Simulation summary

compound & symmetry & method & result \\
\hline
Hf2ZrAu & P4/mmm & r²SCAN & average Bader charge of Hf 0.48 e; average Bader charge of Zr 0.58 e; average Bader charge of Au -1.54 e \\
niobium molybdenum ruthenium boride (Nb$_{2}$MoRu$_{5}$B$_{2}$) & P4/mbm & r²SCAN & average Bader charge of Nb 1.33 e; average Bader charge of Mo 0.65 e; average Bader charge of Ru -0.56 e; average Bader charge of B -0.26 e \\
CaPdZnSn$_{2}$ intermetallic & I$\bar{4}$m2 & r²SCAN & average Bader charge of Ca 1.43 e; average Bader charge of Pd -0.76 e; average Bader charge of Zn 0.06 e; average Bader charge of Sn -0.36 e \\
SrCaNiGa intermetallic & R3m & r²SCAN+rVV10 & average Bader charge of Sr 1.06 e; average Bader charge of Ca 0.91 e; average Bader charge of Ni -1.15 e; average Bader charge of Ga -0.82 e \\
magnesium gallium bromide (MgGa$_{2}$Br$_{8}$) & C2/c & r²SCAN+rVV10 & average Bader charge of Mg 1.71 e; average Bader charge of Ga 1.40 e; average Bader charge of Br -0.56 e \\
potassium thallium copper chloride (KTl$_{2}$CuCl$_{5}$) & I4cm & r²SCAN+U+rVV10 & average Bader charge of K 0.89 e; average Bader charge of Tl 0.76 e; average Bader charge of Cu 0.94 e; average Bader charge of Cl -0.67 e \\
Th7Co3 & P63mc & r²SCAN & average Bader charge of Th 0.67 e; average Bader charge of Co -1.55 e \\
C$_{6}$H$_{13}$N$_{3}$O$_{11}$P$_{2}$Zn$_{2}$ & P$\bar{1}$ & r²SCAN+rVV10 & average Bader charge of N -1.29 e; average Bader charge of H 0.40 e; average Bader charge of Zn 1.40 e; average Bader charge of C 0.68 e; average Bader charge of P 3.88 e; average Bader charge of O -1.45 e \\
ZnGa$_{3}$Al$_{3}$ intermetallic & P6$_{3}$/m & r²SCAN & average Bader charge of Zn -0.27 e; average Bader charge of Ga -0.36 e; average Bader charge of Al 0.45 e \\
gold sulfide (Au$_{2}$S) & Cmcm & r²SCAN & average Bader charge of Au 0.17 e; average Bader charge of S -0.34 e \\
K$_{2}$Pt(CN)$_{4}$Cl$_{2}$ & P2$_{1}$/c & r²SCAN & average Bader charge of K 0.89 e; average Bader charge of Pt 1.07 e; average Bader charge of C 0.90 e; average Bader charge of N -1.40 e; average Bader charge of Cl -0.42 e \\
yttrium silver molybdenum oxide (YAgMo$_{2}$O$_{8}$) & C2/m & r²SCAN & average Bader charge of Ag 0.76 e; average Bader charge of Y 2.34 e; average Bader charge of Mo 2.81 e; average Bader charge of O -1.09 e \\